First-principles data

At the r2SCAN level, ZnAl₂Se₂S₂ (Pm) shows a density of states effective mass for electrons of 0.23 m_0, an effective density of states in the conduction band at room temperature of 2.8e+18 cm⁻³, a splitting between the lowest and second-lowest conduction bands of 0.25 eV, a mh* of 1.4 m_0, a hole density-of-states effective mass of 4.0 m_0 and an effective density of states at the valence band edge at room temperature of 2e+20 cm⁻³.
At the r2SCAN level, Cs₂NaIrF₆ (Fm3̄m) shows a density of states effective mass for electrons of 3.9 m_0, an effective density of states in the conduction band at room temperature of 1.9e+20 cm⁻³, a splitting between the lowest and second-lowest conduction bands of 0.34 eV, a mh* of 17 m_0, a hole density-of-states effective mass of 37 m_0 and an effective density of states at the valence band edge at room temperature of 5.6e+21 cm⁻³.
At the r2SCAN level, SrNbF6 (R-3m) shows a density of states effective mass for electrons of 6.2 m_0, an effective density of states in the conduction band at room temperature of 3.8e+20 cm⁻³, an energy of the next same-spin conduction band above the lowest conduction band of 0.00 eV, a ΔE from CBM to opposite-spin CBM of 0.45 eV, a mh* of 32 m_0 and a hole density-of-states effective mass of 22 m_0.
According to r2SCAN+U, FeVO₄·H₂O (P1̄) has a density of states effective mass for electrons of 14 m_0, an effective density of states in the conduction band at room temperature of 1.3e+21 cm⁻³, an energy of the next same-spin conduction band above the lowest conduction band of 0.01 eV, a mh* of 6.1 m_0, a hole density-of-states effective mass of 5.7 m_0 and an effective density of states at the valence band edge at room temperature of 3.5e+20 cm⁻³.
At the r2SCAN level, AsP2BrO8 (C2/m) shows a density of states effective mass for electrons of 1.3 m_0, an effective density of states in the conduction band at room temperature of 3.8e+19 cm⁻³, a splitting between the lowest and second-lowest conduction bands of 1.86 eV, a mh* of 4.8 m_0, a hole density-of-states effective mass of 5.1 m_0 and an effective density of states at the valence band edge at room temperature of 2.8e+20 cm⁻³.
At the r2SCAN+rVV10 level, Sr₂CaSnSe₄ (P2/m) shows a density of states effective mass for electrons of 0.72 m_0, an effective density of states in the conduction band at room temperature of 1.5e+19 cm⁻³, a splitting between the lowest and second-lowest conduction bands of 0.00 eV, a mh* of 0.76 m_0, a hole density-of-states effective mass of 0.80 m_0 and an effective density of states at the valence band edge at room temperature of 1.8e+19 cm⁻³.
At the r2SCAN level, CoSbTe (P2₁3) shows a density of states effective mass for electrons of 3.9 m_0, an effective density of states in the conduction band at room temperature of 1.9e+20 cm⁻³, a splitting between the lowest and second-lowest conduction bands of 0.00 eV, a mh* of 0.42 m_0, a hole density-of-states effective mass of 2.7 m_0 and an effective density of states at the valence band edge at room temperature of 1.1e+20 cm⁻³.
At the r2SCAN+U level, SrLaNiTaO₆ (F4̄3m) shows a density of states effective mass for electrons of 31 m_0, an effective density of states in the conduction band at room temperature of 4.3e+21 cm⁻³, an energy of the next same-spin conduction band above the lowest conduction band of 0.00 eV, a mh* of 2.7 m_0, a hole density-of-states effective mass of 8.1 m_0 and an effective density of states at the valence band edge at room temperature of 5.8e+20 cm⁻³.
At the r2SCAN level, Li3USn2S6 (C2/m) shows a density of states effective mass for electrons of 8.4 m_0, an effective density of states in the conduction band at room temperature of 6.1e+20 cm⁻³, an energy of the next same-spin conduction band above the lowest conduction band of 0.00 eV, a mh* of 0.67 m_0, a hole density-of-states effective mass of 0.98 m_0 and an effective density of states at the valence band edge at room temperature of 2.4e+19 cm⁻³.
At the r2SCAN level, 51R-silicon carbide shows a density of states effective mass for electrons of 1.0 m_0, an effective density of states in the conduction band at room temperature of 2.6e+19 cm⁻³, a splitting between the lowest and second-lowest conduction bands of 0.23 eV, a mh* of 1.6 m_0, a hole density-of-states effective mass of 2.2 m_0 and an effective density of states at the valence band edge at room temperature of 8.4e+19 cm⁻³. Measurements on SiC (4H, P63mc) find a hole mass of 1 m_e (300 K).
According to r2SCAN+rVV10, CsZnPuTe3 (Cmcm) has a density of states effective mass for electrons of 4.7 m_0, an effective density of states in the conduction band at room temperature of 2.6e+20 cm⁻³, an energy of the next same-spin conduction band above the lowest conduction band of 0.02 eV, a ΔE from CBM to opposite-spin CBM of 1.10 eV, a mh* of 0.51 m_0 and a hole density-of-states effective mass of 0.48 m_0.
At the r2SCAN level, NaLuMo₂O₈ (I4̄) shows a density of states effective mass for electrons of 3.7 m_0, an effective density of states in the conduction band at room temperature of 1.8e+20 cm⁻³, a splitting between the lowest and second-lowest conduction bands of 0.46 eV, a mh* of 3.2 m_0, a hole density-of-states effective mass of 6.2 m_0 and an effective density of states at the valence band edge at room temperature of 3.8e+20 cm⁻³.
According to r2SCAN+rVV10, Cs3RbOCl2 (Immm) has a density of states effective mass for electrons of 0.46 m_0, an effective density of states in the conduction band at room temperature of 7.9e+18 cm⁻³, a splitting between the lowest and second-lowest conduction bands of 0.90 eV, a mh* of 0.98 m_0, a hole density-of-states effective mass of 4.2 m_0 and an effective density of states at the valence band edge at room temperature of 2.2e+20 cm⁻³.
According to r2SCAN, Mn₂GeSe₄ (Pnma) has a density of states effective mass for electrons of 1.1 m_0, an effective density of states in the conduction band at room temperature of 3.1e+19 cm⁻³, an energy of the next same-spin conduction band above the lowest conduction band of 0.18 eV, a mh* of 0.81 m_0, a hole density-of-states effective mass of 1.6 m_0 and an effective density of states at the valence band edge at room temperature of 5.3e+19 cm⁻³.
According to r2SCAN, Na4Mg(SCN)6 (P-31c) has a density of states effective mass for electrons of 6.1 m_0, an effective density of states in the conduction band at room temperature of 3.8e+20 cm⁻³, a splitting between the lowest and second-lowest conduction bands of 0.00 eV, a mh* of 11 m_0, a hole density-of-states effective mass of 14 m_0 and an effective density of states at the valence band edge at room temperature of 1.3e+21 cm⁻³.
According to r2SCAN+rVV10, C₂₂H₂₀N₂O₈ (P1̄) has a density of states effective mass for electrons of 4.9 m_0, an effective density of states in the conduction band at room temperature of 2.8e+20 cm⁻³, a splitting between the lowest and second-lowest conduction bands of 0.01 eV, a mh* of 8.8 m_0, a hole density-of-states effective mass of 12 m_0 and an effective density of states at the valence band edge at room temperature of 1.1e+21 cm⁻³.
At the r2SCAN+rVV10 level, Ca₂ZnSb₂ (Pnma) shows a density of states effective mass for electrons of 0.55 m_0, an effective density of states in the conduction band at room temperature of 1e+19 cm⁻³, a splitting between the lowest and second-lowest conduction bands of 0.04 eV, a mh* of 0.29 m_0, a hole density-of-states effective mass of 0.43 m_0 and an effective density of states at the valence band edge at room temperature of 7e+18 cm⁻³.
At the r2SCAN+rVV10 level, FrDyTe₄ (P4/nbm) shows a density of states effective mass for electrons of 2.2 m_0, an effective density of states in the conduction band at room temperature of 8.4e+19 cm⁻³, a splitting between the lowest and second-lowest conduction bands of 0.00 eV, a mh* of 0.39 m_0, a hole density-of-states effective mass of 0.98 m_0 and an effective density of states at the valence band edge at room temperature of 2.4e+19 cm⁻³.
According to r2SCAN, Rb₂Hf₃OF₁₂ (R3̄m) has a density of states effective mass for electrons of 27 m_0, an effective density of states in the conduction band at room temperature of 3.5e+21 cm⁻³, a splitting between the lowest and second-lowest conduction bands of 0.00 eV, a mh* of 37 m_0, a hole density-of-states effective mass of 19 m_0 and an effective density of states at the valence band edge at room temperature of 2.1e+21 cm⁻³.
At the r2SCAN level, Cu₆NbVSe₈ (P4̄2m) shows a density of states effective mass for electrons of 2.2 m_0, an effective density of states in the conduction band at room temperature of 8.4e+19 cm⁻³, a splitting between the lowest and second-lowest conduction bands of 0.07 eV, a mh* of 0.80 m_0, a hole density-of-states effective mass of 1.3 m_0 and an effective density of states at the valence band edge at room temperature of 3.9e+19 cm⁻³.
At the r2SCAN+rVV10 level, C₃₂H₂₄N₂O₁₄Rh₂ (P1̄) shows a density of states effective mass for electrons of 14 m_0, an effective density of states in the conduction band at room temperature of 1.3e+21 cm⁻³, an energy of the next same-spin conduction band above the lowest conduction band of 0.00 eV, a ΔE from CBM to opposite-spin CBM of 1.04 eV, a mh* of 2.4 m_0 and a hole density-of-states effective mass of 7.1 m_0.
At the r2SCAN level, AgPdSbS3 (P212121) shows a density of states effective mass for electrons of 1.8 m_0, an effective density of states in the conduction band at room temperature of 5.8e+19 cm⁻³, a splitting between the lowest and second-lowest conduction bands of 0.13 eV, a mh* of 1.2 m_0, a hole density-of-states effective mass of 3.5 m_0 and an effective density of states at the valence band edge at room temperature of 1.6e+20 cm⁻³.
At the r2SCAN level, scheelite-type ScVO4 (I41/a) shows a density of states effective mass for electrons of 6.5 m_0, an effective density of states in the conduction band at room temperature of 4.1e+20 cm⁻³, a splitting between the lowest and second-lowest conduction bands of 0.00 eV, a mh* of 2.8 m_0, a hole density-of-states effective mass of 7.3 m_0 and an effective density of states at the valence band edge at room temperature of 4.9e+20 cm⁻³.
At the r2SCAN+rVV10 level, C₄₄H₂₈LiN₄ (P1̄) shows a density of states effective mass for electrons of 6.7 m_0, an effective density of states in the conduction band at room temperature of 4.3e+20 cm⁻³, an energy of the next same-spin conduction band above the lowest conduction band of 1.47 eV, a mh* of 18 m_0 and a hole density-of-states effective mass of 8.0 m_0.
According to r2SCAN+U, LiMn₂(PO₄)₂ (P2₁) has a density of states effective mass for electrons of 8.8 m_0, an effective density of states in the conduction band at room temperature of 6.6e+20 cm⁻³, an energy of the next same-spin conduction band above the lowest conduction band of 0.00 eV, a mh* of 3.9 m_0, a hole density-of-states effective mass of 10 m_0 and an effective density of states at the valence band edge at room temperature of 8.3e+20 cm⁻³.
At the r2SCAN+rVV10 level, TbAl3Cl12 (P3112) shows a density of states effective mass for electrons of 13 m_0, an effective density of states in the conduction band at room temperature of 1.1e+21 cm⁻³, a splitting between the lowest and second-lowest conduction bands of 0.00 eV, a mh* of 43 m_0, a hole density-of-states effective mass of 14 m_0 and an effective density of states at the valence band edge at room temperature of 1.4e+21 cm⁻³.
According to r2SCAN, LiRhP₂O₇ (P2₁) has a density of states effective mass for electrons of 2.6 m_0, an effective density of states in the conduction band at room temperature of 1e+20 cm⁻³, a splitting between the lowest and second-lowest conduction bands of 0.30 eV, a mh* of 9.2 m_0, a hole density-of-states effective mass of 11 m_0 and an effective density of states at the valence band edge at room temperature of 8.7e+20 cm⁻³.
According to r2SCAN+U, Ba₂LaFeO₅ (P2₁/c) has a density of states effective mass for electrons of 11 m_0, an effective density of states in the conduction band at room temperature of 9.5e+20 cm⁻³, an energy of the next same-spin conduction band above the lowest conduction band of 0.00 eV, a mh* of 4.8 m_0, a hole density-of-states effective mass of 5.7 m_0 and an effective density of states at the valence band edge at room temperature of 3.4e+20 cm⁻³.
At the r2SCAN level, ZnIn2O4 (Pnma) shows a density of states effective mass for electrons of 0.23 m_0, an effective density of states in the conduction band at room temperature of 2.9e+18 cm⁻³, a splitting between the lowest and second-lowest conduction bands of 2.25 eV, a mh* of 1.9 m_0, a hole density-of-states effective mass of 3.1 m_0 and an effective density of states at the valence band edge at room temperature of 1.4e+20 cm⁻³.
At the r2SCAN+rVV10 level, SrGe3Cl8 (Cm) shows a density of states effective mass for electrons of 3.0 m_0, an effective density of states in the conduction band at room temperature of 1.3e+20 cm⁻³, a splitting between the lowest and second-lowest conduction bands of 0.13 eV, a mh* of 0.62 m_0, a hole density-of-states effective mass of 2.8 m_0 and an effective density of states at the valence band edge at room temperature of 1.2e+20 cm⁻³.
According to r2SCAN, Na₂LiCeF₈ (P2/m) has a density of states effective mass for electrons of 34 m_0, an effective density of states in the conduction band at room temperature of 5.1e+21 cm⁻³, an energy of the next same-spin conduction band above the lowest conduction band of 0.46 eV, a mh* of 29 m_0, a hole density-of-states effective mass of 21 m_0 and an effective density of states at the valence band edge at room temperature of 2.3e+21 cm⁻³.
According to r2SCAN, KSeO₂Cl (P2₁/m) has a density of states effective mass for electrons of 2.6 m_0, an effective density of states in the conduction band at room temperature of 1e+20 cm⁻³, a splitting between the lowest and second-lowest conduction bands of 0.01 eV, a mh* of 1.0 m_0, a hole density-of-states effective mass of 3.9 m_0 and an effective density of states at the valence band edge at room temperature of 2e+20 cm⁻³.